[r²SCAN+rVV10] Fm-3m Au(111) on P-62m Pd2Si(11-21): W_sep = 2.43 J m⁻², shortest interatomic distance across the interface = 2.44 Å, contact potential difference = 0.304 eV
[r²SCAN+rVV10] bcc sodium(111)/orthorhombic ZrPtGe(101) stack: W_sep = 1.48 J m⁻², shortest interatomic distance across the interface = 2.78 Å, contact potential difference = -1.96 eV
[HSE06 with spin–orbit coupling] MgHgO₂ (R3̄m), electrons as charge carriers: Seebeck coefficient S at T = 300 K and doping concentration 1e+18 cm⁻³ = -570 μV/K, Seebeck coefficient S at T = 300 K and doping concentration 1e+19 cm⁻³ = -372 μV/K, Seebeck coefficient S at T = 300 K and doping concentration 1e+20 cm⁻³ = -181 μV/K, Seebeck coefficient S at T = 300 K and doping concentration 1e+21 cm⁻³ = -45 μV/K
[r²SCAN+rVV10 shifted to the HSE06 gap] CaY₂Te₄ (Imma): calculated E_onset − Eg = 1.20 eV, photon energy at which the direct absorption coefficient reaches 10 μm⁻¹ = 2.61 eV, α at 589 nm (direct transitions only) = 0.41 per μm, theoretical maximum power conversion efficiency of a 0.5 μm thick solar cell from direct absorption = 11.3 %
[r²SCAN] Hf₁₅WC₁₆ (Im3̄m): E_form = -1.02 eV/atom
[r²SCAN+rVV10] Rb₂BiNpTe₄ (P2/m): absolute local spin moment on Np including SOC = 3.71 Bohr magnetons
[PET-OMat-S+D3(BJ) (machine-learned potential)] Ga₂TeS (R3m): E_form = -0.45 eV/atom
[r²SCAN] Zr₃Ni₂Zn₃ (P6̄2m): lightness (L*) = 80, CIE a* = 1, CIE b* = 0.00, CIELAB chroma C* = 1
[r²SCAN with HSE06 band edges] A-type yttrium(III) oxide (P3̄m1), vacant Y site (Va_Y) (remark: further charges may be stable): zero-phonon transition energy for electron capture by the q = +1 defect = 4.25 eV, Franck-Condon shift dFC for capture of an electron by a center of charge +1 = 3.49 eV
[r²SCAN] AgRuF₅ (C2/c): stiffness coefficient c11 = 51.9 GPa, stiffness coefficient c12 = 6.8 GPa, stiffness coefficient c13 = 40.1 GPa, stiffness coefficient c22 = 22.5 GPa, stiffness coefficient c23 = 21.0 GPa, stiffness coefficient c33 = 74.2 GPa
[r²SCAN+rVV10] Y₄OsBr₄ (C2/c), 600 K: lattice thermal conductivity = 0.93 W/mK, κL (isotopically pure) = 0.93 W/mK, lattice thermal conductivity κL for 100 nm grains = 0.79 W/mK, lattice contribution to the thermal diffusivity = 0.64 mm²/s, CV per unit volume = 1.45 MJ/(m³ K), anharmonic linewidth/frequency (heat-capacity-weighted, %) = 4.1
[MACE-MPA-0 (machine-learned potential)] CrMoP₂ (P3̄m1), superlattice with a 3 + 3 repeat: V/N = 13.4 Å^3/atom
[r²SCAN+rVV10] In₃Te (Imm2): spectral reflectance R(λ) at 450 nm = 69 %, spectral reflectance R(λ) at 550 nm = 71 %, spectral reflectance R(λ) at 633 nm = 65 %, spectral reflectance R(λ) at 650 nm = 64 %
[r²SCAN+rVV10] Hf₀.₄₁Al₀.₃₉Si₀.₂O₀.₈₁N₀.₆₆ glass (remark: a learned potential made the glass): density ρ = 6.404 g/cm³, E = 171.580 GPa, mean cationic coordination number ⟨CN⟩ = 5.008, average nearest-neighbor bond length = 1.969 Å, per-atom formation energy = -2.456 eV/atom
[DD-RSH-CAM] SrLaSbTe (R3m), Zr-on-La substitution (Zr_La): ε(+/0) − Ev = 0.91 eV, donor ionization energy (+/0) = 0.01 eV
[PET-OMAD-S (machine-learned potential)] thallium indium sulfide (R3m): C44 = 20.84 GPa, νH = 0.307, speed of sound (longitudinal, polycrystalline) = 3.460 km/s, polycrystalline transverse sound velocity = 1.827 km/s, Debye temperature from elastic wave velocities = 212.5 K
[r²SCAN+rVV10] C₆H₈O₄Zn (P2/c): average QTAIM atomic volume of Zn = 10.6 Å3, average QTAIM atomic volume of H = 6.6 Å3, average QTAIM atomic volume of C = 7.3 Å3, average QTAIM atomic volume of O = 16.1 Å3
[r²SCAN+rVV10] Y3ZnTe (C2/m): density of states at the Fermi level = 0.54 per eV per atom
[r²SCAN] CaAu₄Zn₉ (I4/mcm): average QTAIM atomic volume of Ca = 15.7 Å3, average QTAIM atomic volume of Au = 23.7 Å3, average QTAIM atomic volume of Zn = 13.9 Å3
[r²SCAN] Rb2HPO4·2H2O (P21/c): formation energy relative to the convex hull = 0.0 meV per atom, atomisation energy per atom = 4.12 eV/atom, density ρ = 2.91 g/cm³
[r²SCAN] HoCo3Ga2 (P6/mmm): average QTAIM atomic volume of Ho = 15.7 Å3, average QTAIM atomic volume of Co = 14.0 Å3, average QTAIM atomic volume of Ga = 15.1 Å3
[PET-OMAD-S (machine-learned potential)] Li₂GeTe₃ (Imm2): lowest optical-branch frequency at the BZ center (negative for an imaginary mode) = 31.38 cm⁻¹
[r²SCAN] BaMnNiAs₂ (I4̄m2), up-up-down spin configuration (remark: doubtful): relative total energy (ferromagnetic start = 0) = 20.57 meV per Mn atom
[r²SCAN+U] Ac₃WO₇ (Cmcm): formation energy relative to the convex hull = 41 meV per atom, density ρ = 8.97 g/cm³
[r²SCAN+rVV10] P63/mmc Zn(0001) on Cmcm ScSi(111): W_sep = 1.51 J m⁻², shortest interatomic distance across the interface = 2.41 Å, contact potential difference = 0.16 eV
[r²SCAN+rVV10] Fd-3m LaRh2(111) on Pm-3m MgAu(111): W_sep = 2.34 J m⁻², shortest interatomic distance across the interface = 2.53 Å, contact potential difference = -0.45 eV
[HSE06] C₅H₄O₂S₃ (P2₁/c): calculated lowest direct bandgap = 2.57 eV, calculated band gap including spin-orbit coupling = 2.57 eV
[r²SCAN] SnGeSi₈ (Cm): average distance between Si and its 4 nearest neighbours = 2.396 Å
[r²SCAN+rVV10] SiO₂-MgO glass (molar ratio 54:46) (remark: a learned potential made the glass): density ρ = 2.703 g/cm³, E = 90.883 GPa, mean cationic coordination number ⟨CN⟩ = 4.359, average nearest-neighbor bond length = 1.830 Å, per-atom formation energy = -2.986 eV/atom
[r²SCAN+U] Sr₃Cu₄O₈ (Ibam): net spin moment = 0.00 Bohr magnetons per atom
[r²SCAN] CaTeO3 (P21): refractive index with the optical electric field at polar angle 67° from the z-axis and azimuthal angle 0° from the x-axis = 1.769, refractive index with the optical electric field at polar angle 23° from the z-axis and azimuthal angle 180° from the x-axis = 1.825, refractive index for polarisation parallel to the b-axis = 1.841
[r²SCAN] NaPd₂Ge₂ (I4/mmm): Pd 4d orbital occupancy per atom = 9.3, EF-referenced center of mass of the occupied Pd 4d partial DOS = -3.63 eV, Ge 4s orbital occupancy per atom = 1.5, EF-referenced center of mass of the occupied Ge 4s partial DOS = -8.94 eV, Ge 4p orbital occupancy per atom = 2.8, EF-referenced center of mass of the occupied Ge 4p partial DOS = -3.42 eV